compound & symmetry & case & method & result \\
\hline
LaSb₅O₁₂ & R3̄m & temp. 300 K & DFT (r2SCAN) & third-order force as a percentage of the second-order force for classical thermal displacements 15; % of heat-carrying phonon scattering from 4ph processes 3; percentage contribution of tunneling to thermal conductivity 5 \\
Ba₂PtSe & R3̄m & temp. 300 K & r2SCAN+rVV10 & third-order force as a percentage of the second-order force for classical thermal displacements 21; % of heat-carrying phonon scattering from 4ph processes 10; percentage contribution of tunneling to thermal conductivity 2 \\
Gd₃CuGeS₇ & P6₃ & temp. 600 K & DFT (r2SCAN) & third-order force as a percentage of the second-order force for classical thermal displacements 24; % of heat-carrying phonon scattering from 4ph processes 13; percentage contribution of tunneling to thermal conductivity 20 \\
MnPSe₄ & C2/m & temp. 600 K & r2SCAN+rVV10 & third-order force as a percentage of the second-order force for classical thermal displacements 24; % of heat-carrying phonon scattering from 4ph processes 8; percentage contribution of tunneling to thermal conductivity 4 \\
MgS₂ & Pa3̄ & temp. 300 K & DFT (r2SCAN) & third-order force as a percentage of the second-order force for classical thermal displacements 18; % of heat-carrying phonon scattering from 4ph processes 8; percentage contribution of tunneling to thermal conductivity 3 \\
SrB₂C₂ & I4/mcm & temp. 600 K & DFT (r2SCAN) & third-order force as a percentage of the second-order force for classical thermal displacements 17; % of heat-carrying phonon scattering from 4ph processes 9; percentage contribution of tunneling to thermal conductivity 3 \\
Na2AgSb & Cmcm & at 300 K & r2SCAN+rVV10 & third-order force as a percentage of the second-order force for classical thermal displacements 26; % of heat-carrying phonon scattering from 4ph processes 13; percentage contribution of tunneling to thermal conductivity 8 \\
MgMn5O8 & I-4m2 & at 600 K & r2SCAN+U & third-order force as a percentage of the second-order force for classical thermal displacements 22; % of heat-carrying phonon scattering from 4ph processes 10; percentage contribution of tunneling to thermal conductivity 11 \\
double perovskite Ba2MgWO6 & Fm-3m & at 600 K & DFT (r2SCAN) & third-order force as a percentage of the second-order force for classical thermal displacements 21; % of heat-carrying phonon scattering from 4ph processes 12; percentage contribution of tunneling to thermal conductivity 12 \\
SrTi₄(AsO₄)₆ & R3̄ & temp. 300 K & DFT (r2SCAN) & third-order force as a percentage of the second-order force for classical thermal displacements 15 \\
BaPtTe & P63/mmc & at 300 K & r2SCAN+rVV10 & third-order force as a percentage of the second-order force for classical thermal displacements 25; % of heat-carrying phonon scattering from 4ph processes 10; percentage contribution of tunneling to thermal conductivity 3 \\
Dy₃CuSiS₇ & P6₃ & temp. 600 K & DFT (r2SCAN) & third-order force as a percentage of the second-order force for classical thermal displacements 23; % of heat-carrying phonon scattering from 4ph processes 12; percentage contribution of tunneling to thermal conductivity 22 \\
H-type La₂Si₂O₇ & P1̄ & temp. 600 K & DFT (r2SCAN) & third-order force as a percentage of the second-order force for classical thermal displacements 19; % of heat-carrying phonon scattering from 4ph processes 14; percentage contribution of tunneling to thermal conductivity 43 \\
ε-Mg₂(PO₄)(OH) & - & temp. 300 K & DFT (r2SCAN) & third-order force as a percentage of the second-order force for classical thermal displacements 14 \\
Ba2CuO2Br & R-3m & at 300 K & r2SCAN+rVV10 & third-order force as a percentage of the second-order force for classical thermal displacements 22; % of heat-carrying phonon scattering from 4ph processes 13; percentage contribution of tunneling to thermal conductivity 3 \\
RbCuO & I4/mmm & temp. 300 K & DFT (r2SCAN) & third-order force as a percentage of the second-order force for classical thermal displacements 25; % of heat-carrying phonon scattering from 4ph processes 10; percentage contribution of tunneling to thermal conductivity 9 \\
phe-BeP₂N₄ & - & temp. 300 K & DFT (r2SCAN) & third-order force as a percentage of the second-order force for classical thermal displacements 10; % of heat-carrying phonon scattering from 4ph processes 1; percentage contribution of tunneling to thermal conductivity 1 \\
SrPd(PO4)2 & C2/c & at 300 K & DFT (r2SCAN) & third-order force as a percentage of the second-order force for classical thermal displacements 14; % of heat-carrying phonon scattering from 4ph processes 12; percentage contribution of tunneling to thermal conductivity 12 \\
BaAu₂O₄ & I4₁/a & temp. 300 K & DFT (r2SCAN) & third-order force as a percentage of the second-order force for classical thermal displacements 15; % of heat-carrying phonon scattering from 4ph processes 5; percentage contribution of tunneling to thermal conductivity 2 \\
perovskite-type CdGeO₃ & - & temp. 600 K & DFT (r2SCAN) & third-order force as a percentage of the second-order force for classical thermal displacements 20; % of heat-carrying phonon scattering from 4ph processes 13; percentage contribution of tunneling to thermal conductivity 24 \\
MgZrSe₃ & P2₁/m & temp. 300 K & r2SCAN+rVV10 & third-order force as a percentage of the second-order force for classical thermal displacements 19; % of heat-carrying phonon scattering from 4ph processes 8; percentage contribution of tunneling to thermal conductivity 7 \\
WRh₃ & P6₃/mmc & temp. 600 K & DFT (r2SCAN) & third-order force as a percentage of the second-order force for classical thermal displacements 19; % of heat-carrying phonon scattering from 4ph processes 16; percentage contribution of tunneling to thermal conductivity 5 \\
GaCrWO₆ & P4₂nm & temp. 300 K & r2SCAN+U & third-order force as a percentage of the second-order force for classical thermal displacements 14; % of heat-carrying phonon scattering from 4ph processes 4; percentage contribution of tunneling to thermal conductivity 5 \\
Gd₃BiO₃ & C2/m & temp. 300 K & DFT (r2SCAN) & third-order force as a percentage of the second-order force for classical thermal displacements 17; % of heat-carrying phonon scattering from 4ph processes 8; percentage contribution of tunneling to thermal conductivity 8 \\
full-Heusler Ba₂AuSb & - & temp. 300 K & r2SCAN+rVV10 & third-order force as a percentage of the second-order force for classical thermal displacements 23; % of heat-carrying phonon scattering from 4ph processes 18; percentage contribution of tunneling to thermal conductivity 14 \\
KGdP₄O₁₂ & C2/c & temp. 300 K & DFT (r2SCAN) & third-order force as a percentage of the second-order force for classical thermal displacements 13; % of heat-carrying phonon scattering from 4ph processes 17; percentage contribution of tunneling to thermal conductivity 33 \\
Ba₆CeO₈ & Fm3̄m & temp. 300 K & DFT (r2SCAN) & third-order force as a percentage of the second-order force for classical thermal displacements 18; % of heat-carrying phonon scattering from 4ph processes 16; percentage contribution of tunneling to thermal conductivity 20 \\
CaMgSn & P-62m & at 600 K & DFT (r2SCAN) & third-order force as a percentage of the second-order force for classical thermal displacements 27; % of heat-carrying phonon scattering from 4ph processes 8; percentage contribution of tunneling to thermal conductivity 8 \\
KBO₂ & R3̄c & temp. 300 K & DFT (r2SCAN) & third-order force as a percentage of the second-order force for classical thermal displacements 15 \\
ordered ZnSn₀.₅Si₀.₅P₂ & I4̄ & temp. 600 K & DFT (r2SCAN) & third-order force as a percentage of the second-order force for classical thermal displacements 22; % of heat-carrying phonon scattering from 4ph processes 14; percentage contribution of tunneling to thermal conductivity 1 \\
Ba₃MgTaNbO₉ & P3m1 & temp. 600 K & DFT (r2SCAN) & third-order force as a percentage of the second-order force for classical thermal displacements 21; % of heat-carrying phonon scattering from 4ph processes 10; percentage contribution of tunneling to thermal conductivity 24 \\
ordered Hg₀.₅Cd₀.₅Te & P3m1 & temp. 300 K & r2SCAN+rVV10 & third-order force as a percentage of the second-order force for classical thermal displacements 26; % of heat-carrying phonon scattering from 4ph processes 47; percentage contribution of tunneling to thermal conductivity 7 \\